Calculated properties

Q: What does r2SCAN give for Hf4In3 [P6/mmm, hexagonal]?
A: The calculated band gap is 0.00 eV.

Q: What does DD-RSH-CAM give for tetragonal SeTl (on the r2SCAN+rVV10 structure) (remark: without spin–orbit coupling, which may invert its bands)?
A: The calculated band gap is 0.50 eV.
Experimentally, SeTl (I4/mcm) has a band gap of 0.74 eV (298 K).